r2SCAN+rVV10 gives KGe2Cl5 (I4/mcm, No. 140) a total magnetic moment per formula unit of 0.00 μB.